Calculated properties

crystal & space group & case & theory & remark & result \\
\hline
NbIr$_3$ & P6$_3$/mmc & - & GGA-PBEsol & without LO-TO splitting & highest Γ-point phonon frequency 221 cm^-1 \\
Ba$_2$PtBiN & P4/mmm & - & r²SCAN+rVV10 & - & ε$_2$^inter(0.5 eV) 3.2; ε$_2$^inter(0.75 eV) 3.5; ε$_2$^inter(1 eV) 3.7; ε$_2$^inter(1.25 eV) 4.2; ε$_2$^inter(1.5 eV) 6.4; ε$_2$^inter(2 eV) 5.1 \\
Ca2LaInTe4 & P2/m & - & r²SCAN+rVV10 & - & partial DOS of Te 5p states at E$_F$ per eV and Te atom 0.019 \\
ZrVO4F & C2/m & electrons & HSE06 + spin-orbit coupling & - & thermoelectric power at 300 K and a carrier density of 1e+18 cm⁻³ -558 μV/K; thermoelectric power at 300 K and a carrier density of 1e+19 cm⁻³ -361 μV/K; thermoelectric power at 300 K and a carrier density of 1e+20 cm⁻³ -175 μV/K; thermoelectric power at 300 K and a carrier density of 1e+21 cm⁻³ -50 μV/K \\
single-layer PtS$_2$ in contact with PdTe$_2$ & - & - & r²SCAN+rVV10 with HSE06 band edges & this method failed a lab check: a barrier's change between two contacts, against spectra & Schottky barrier to the conduction band 0.727 eV; Schottky barrier to the valence band 1.923 eV \\
K$_4$SrU$_3$O$_{12}$(100) surface & Im$\bar{3}$m & terminated by O over SrU$_3$O$_8$, from the bulk band edges & r²SCAN & - & valence band maximum below the vacuum level 5.68 eV \\
Ba3ThSe5S2 & Imm2 & F on S's site, in the growth that favours it most & r²SCAN+rVV10 with HSE06 band edges & - & formation energy (charge +1, Fermi level at VBM) 0.71 eV; formation energy (charge 0, Fermi level at VBM) 1.47 eV; formation energy (charge -1, Fermi level at VBM) 2.24 eV \\
Cs2PbF2Cl4 & I4/mmm & - & HSE & - & atomic volume 31.3 Å^3/atom \\
C$_6$H$_8$Cl$_2$N$_2$O$_2$Zn & Pc & hole transport & r²SCAN + spin-orbit coupling & The holes are so heavy that they may hop rather than move in bands, which the calculation assumes & thermoelectric power at 300 K and a carrier density of 1e+18 cm⁻³ 746 μV/K; thermoelectric power at 300 K and a carrier density of 1e+19 cm⁻³ 548 μV/K; thermoelectric power at 300 K and a carrier density of 1e+20 cm⁻³ 350 μV/K; thermoelectric power at 300 K and a carrier density of 1e+21 cm⁻³ 151 μV/K \\
Cs$_2$LaU$_3$O$_{12}$ & R$\bar{3}$m & - & r²SCAN & - & magnetic moment 0.05 μ_B/atom \\
AgAlO2 & Pna21 & interstitial O & r²SCAN with HSE06 band edges & - & transition level ε(1+/0) measured from the VBM 0.90 eV; transition level ε(1+/0) measured down from the CBM 1.49 eV; transition level ε(1−/2−) measured from the VBM 2.33 eV; transition level ε(1−/2−) measured down from the CBM 0.06 eV \\
Mg$_2$ZnWO$_6$ & R3 & - & r²SCAN & - & energy above the convex hull 38 meV atom⁻¹; cohesive energy E$_c$ 5.47 eV/atom; ρ 6.11 g/cm3; formation energy with SOC -2.471 eV/atom \\
ScTi2Sn & Cmcm & - & GGA-PBEsol & - & shear modulus G 51 GPa; modulus of elasticity in tension 129 GPa \\
K4HgP2 & R-3m & at 300 K & r²SCAN+rVV10 & - & phonon thermal conductivity along the a axis 1.5 W/(m K); κ$_{ph}$ ∥ b 1.5 W/(m K); lattice thermal conductivity along the c axis 1.4 W/(m K) \\
MgMn(SeO$_4$)$_2$ & I$\bar{4}$m2 & - & HSE & - & magnitude of the largest Mn magnetic moment within atomic spheres 4.34 Bohr magnetons \\
Hf$_2$TiPd$_2$Ni$_2$As$_4$ & Pm & - & PET-OMat-S (machine-learned potential) & - & θ$_D$ from elastic constants 317.0 K \\
ZrNbSi & P4/nmm & - & r²SCAN & - & enthalpy of formation -0.80 eV/atom \\
α-NaFeO2-type KBiS$_2$ & - & $\mathrm{Ba_{K}}$ defect & HSE & - & transition level ε(1+/0) measured from the VBM 2.14 eV; transition level ε(1+/0) measured down from the CBM 0.00 eV \\
Cs$_3$Na$_2$NpS$_6$ & C2/m & - & r²SCAN shifted to the HSE06 gap + spin-orbit coupling & - & calculated optical absorption onset relative to E$_g$ 0.00 eV; direct absorption onset at α = 10 μm⁻¹ 2.38 eV; direct absorption coefficient at 589 nm 1.2 per μm; maximum theoretical PV efficiency for a 0.5-micrometer-thick absorber (direct absorption only) 28.6 % \\
Pd5InSe2 & I4/mmm & - & r²SCAN+rVV10 & - & visible light transmittance of a 10 nm film 22 %; hyperbolic window width 0.00 eV; average interband ε₂ between 800 and 2500 nm 30 \\
In$_2$AlSb$_3$ & I$\bar{4}$m2 & at 300 K & r²SCAN+rVV10 & - & phonon thermal conductivity along the a axis 14 W/(m K); κ$_{ph}$ ∥ b 14 W/(m K); lattice thermal conductivity along the c axis 7.7 W/(m K) \\
La$_6$Ir$_2$SeS$_3$ & C2/m & - & r²SCAN+rVV10 & - & partial DOS of La 5d states at E$_F$ per eV and La atom 0.79; partial DOS of La 4f states at E$_F$ per eV and La atom 0.088; partial DOS of Ir 5d states at E$_F$ per eV and Ir atom 0.15; partial DOS of Se 4p states at E$_F$ per eV and Se atom 0.048; partial DOS of S 3p states at E$_F$ per eV and S atom 0.10 \\
Cs2CuBr4 & P4/mmm & - & r²SCAN+rVV10 & - & energy above the convex hull 50 meV atom⁻¹; cohesive energy E$_c$ 3.00 eV/atom; ρ 3.74 g/cm3 \\
Mn$_3$TiS$_6$ & R3 & at 600 K & r²SCAN & - & 50% thermal conductivity accumulation frequency 58 cm^-1; 90% thermal conductivity accumulation frequency 142 cm^-1 \\